Calculated properties

diamond(111) covered by NbRh was studied in r2SCAN, where its specific interfacial energy equals 2.63 J/m².

Ag2MnCr2S6 (space group C2/m) was studied in r2SCAN, where its formation energy relative to the convex hull equals 35 meV per atom, its energy of cohesion equals 3.79 eV atom⁻¹ and its ρ equals 4.18 g cm⁻³.

Within r2SCAN, TiNi4P2 (space group P42/mnm) is found to have an interband part of Im ε(ω) at a photon energy of 3 eV of 14 and an interband part of Im ε(ω) at a photon energy of 5 eV of 7.3.

LaRh2PdGa4 (space group R-3m) was studied in r2SCAN, where its EFG V_zz (La) equals 5.17 ×10²¹ V/m², its asymmetry parameter of the electric field gradient at La equals 0.00, its modulus of the lanthanum nuclear quadrupole coupling e²Qq/h equals 25.8 MHz and its highest NQR transition frequency for La equals 5.52 MHz.

Within r2SCAN, samarium niobate (space group C2/c) is found to have an α_h of 3.85, a polaron binding energy E_p (holes) of 260 meV, a m* (hole polaron) of 6.5 m_e and a mean energy of the longitudinal polar phonons of 64 meV.

Mo on C's site in 4H-SiC (space group P63mc) (site 2b at 1/3 2/3 0.44) was studied in DD-RSH-CAM (remark: further charges may be stable), where its emission bandwidth at 300 K for hole capture by a center of charge 0 equals 0.37 eV.

Within HSE06, P4N3Cl11 (space group R3) is found to have a calculated min. direct gap of 4.28 eV and a calculated E_g (with SOC) of 4.25 eV.

Within r2SCAN+U, CsNiInF6 (space group Imma) is found to have a formation energy relative to the convex hull of 0.0 meV per atom and a ρ of 4.57 g cm⁻³.

Within r2SCAN, Sc2Ir (space group I4/mcm) is found to have a calculated E_g of 0.00 eV.

When AgGaSe2 (I-42d) is measured, the electronic permittivity is 6.8 (chalcopyrite), the refractive index is 2.57 (chalcopyrite) and the size of the birefringence is 0.033 (at 10600 nm). chalcopyrite silver gallium selenide was studied in r2SCAN and r2SCAN+rVV10, where its clamped-ion dielectric permittivity ε(∞) equals 7.75, its ionic dielectric constant ε_ion equals 2.69, its refractive index equals 2.78, its n_max − n_min equals 0.030, its reflectivity below the band gap equals 0.222 and its electronic polarizability equals 16.2 Å³ per formula unit.

Within PBEsol, SrPt2Hg3 (space group P6/mmm) (sheared by +2.25% between the [0001] and [11-20] axes) is found to have a lowest Γ-point phonon frequency excluding acoustic modes (imaginary reported as negative) of 20.17 1/cm.

Within r2SCAN, a dilute solid solution of manganese in stannite Cu2HgSnSe4 (space group I-42m) (remark: it replaces Hg) is found to have a ΔH_soln (at solute saturation) of 0.12 eV, a change in volume on solute incorporation of -7.8 Å³ per solute atom and a μ_solute of 4.3 μ_B.

Within PBEsol+DMFT, TiSn (space group I4/mmm) is found to have a calculated E_g of 0.00 eV.

Within r2SCAN, ordered Hf0.5Zr0.5Pt (space group Amm2) is found to have a volume-normalised absorption cross-section of a small spherical particle in water over 400–700 nm of 16 μm²/μm³ and a volume-normalised absorption cross-section of a small spherical particle in water over 700–1350 nm of 5.3 μm²/μm³.

Within r2SCAN, Na2MoTe4O12 (space group C2/c) is found to have a calculated min. direct gap of 2.86 eV and a calculated E_g (with SOC) of 2.81 eV.

phosphorus trioxide (space group P21/m) was studied in HSE06, where its calculated min. direct gap equals 4.88 eV.